compound; symmetry; system; functional; remark; result
ZrTi6Sb6; P6/mmm; substitutional hafnium on the titanium site, 1 in every 12 substituted; hybrid DFT (HSE06); -; near-Fermi-level density of states (DOS, window half-width ≈ 0.4 eV) 0.358 states/eV per atom
Ti4GeC2P; P-6m2; +0.5% uniaxial strain parallel to [11-20]; PET-MAD-S 1.6 (machine-learned potential); -; volume per atom 12.9 Å³ per atom
Cu4HfTe4; I-42m; -; r2SCAN, of the electrons alone, at long wavelengths; -; "birefringence δ 0.029; real part of the refractive index 3.102"
Rb4TlF5; I4; -; DFT (r2SCAN); -; energy separation ΔE to the next valence band 1.53 eV
LaScAl4; R-3m; -; DFT (r2SCAN); -; "magnitude of the Sc quadrupole coupling constant 3.26 MHz; max. NQR freq. (Sc) 0.698 MHz"
RuIrCuZn; F-43m; -; v2-sregTM; doubtful: the average over energy may be far from the value at the Fermi level itself, and can even change the other way; near-Fermi-level density of states (DOS, window half-width ≈ 0.2 eV) 0.904 states/eV per atom
NaLi2BP2O8; P-1; holes; HSE06+SOC; -; "Seebeck coefficient S at T = 600 K and doping concentration 1e+18 cm⁻³ 767 μV K⁻¹; Seebeck coefficient S at T = 600 K and doping concentration 1e+19 cm⁻³ 568 μV K⁻¹; Seebeck coefficient S at T = 600 K and doping concentration 1e+20 cm⁻³ 371 μV K⁻¹; Seebeck coefficient S at T = 600 K and doping concentration 1e+21 cm⁻³ 181 μV K⁻¹"
Ba3MoO6; C2/m; vacancy on the oxygen sublattice, on the 4i (0.3, 0, 0.2) site; r2SCAN with HSE06 band edges; "further charges may be stable; The perfect crystal gains by a distortion that a defect or a carrier set off in another calculation, so it is probably unstable at 0 K, and these numbers are for the undistorted form"; "zero-phonon line energy E_ZPL for capture of a hole by the defect with charge +1 3.08 eV; Franck–Condon shift for hole capture at charge +1 0.70 eV; average vibrational quantum for hole capture by a center of charge +1 81 meV; Huang–Rhys factor (lower bound) for hole capture in the +1 charge state 8.7; classical barrier for nonradiative hole capture in charge state +1 2.02 eV; free-to-bound emission peak (radiative hole capture, initial q = +1) 2.38 eV"